Calculated properties

HSE06 run on tetragonal TiZr2Ru [I4/mmm] finished: density of states within about 0.2 eV of the Fermi level = 0.773 states/eV per atom
r²SCAN run on rhombohedral CsRu2O8 [R-3m] finished: field gradient Vzz (Cs) = -2.51 ×10²¹ V/m², field gradient's asymmetry (Cs) = 0.00, quadrupole coupling size (Cs) = 0.208 MHz, highest NQR line (Cs) = 0.045 MHz, field gradient Vzz (Ru) = -2.22 ×10²¹ V/m², field gradient's asymmetry (Ru) = 0.01